Computed values

## amorphous In38Zn34Hf28 oxide
r2SCAN+rVV10 results
remark: a learned potential made the glass; this method failed its lab check; its conductivities tend to be low
Allen-Feldman thermal conductivity at 300 K: 0.802 W/(m K)
thermal diffusivity at 300 K: 0.309 mm²/s

## Ge10Sb55Te26Se9 glass (at.%)
r2SCAN+rVV10 results
remark: a learned potential made the glass; this method failed its lab check; its conductivities tend to be low
Allen-Feldman thermal conductivity at 300 K: 0.155 W/(m K)
thermal diffusivity at 300 K: 0.125 mm²/s

## ZrO2–SiO2–HfO2 glass (69 mol% ZrO2, 26 mol% SiO2, 5 mol% HfO2)
r2SCAN+rVV10 results
remark: a learned potential made the glass; this method failed its lab check; its conductivities tend to be low
Allen-Feldman thermal conductivity at 300 K: 0.885 W/(m K)
thermal diffusivity at 300 K: 0.382 mm²/s

## H12Si88 glass (ρ = 2.099 g/cm³)
r2SCAN+rVV10 results
remark: a learned potential made the glass; this method failed its lab check; its conductivities tend to be low
Allen-Feldman thermal conductivity at 300 K: 0.645 W/(m K)
thermal diffusivity at 300 K: 0.402 mm²/s

## O62.5Al25Si12.5 glass
r2SCAN+rVV10 results
remark: a learned potential made the glass; this method failed its lab check; its conductivities tend to be low
Allen-Feldman thermal conductivity at 300 K: 1.27 W/(m K)
thermal diffusivity at 300 K: 0.559 mm²/s

## Ge31Sb33S36 glass (at.%)
r2SCAN+rVV10 results
remark: a learned potential made the glass; this method failed its lab check; its conductivities tend to be low
Allen-Feldman thermal conductivity at 300 K: 0.186 W/(m K)
thermal diffusivity at 300 K: 0.129 mm²/s

## C83H17 glass (ρ = 1.867 g/cm³)
r2SCAN+rVV10 results
remark: a learned potential made the glass; this method failed its lab check; its conductivities tend to be low
Allen-Feldman thermal conductivity at 300 K: 1.29 W/(m K)
thermal diffusivity at 300 K: 0.820 mm²/s

## (HfO2)0.734(Sc2O3)0.146(Al2O3)0.12 glass
r2SCAN+rVV10 results
remark: a learned potential made the glass; this method failed its lab check; its conductivities tend to be low
Allen-Feldman thermal conductivity at 300 K: 0.867 W/(m K)
thermal diffusivity at 300 K: 0.343 mm²/s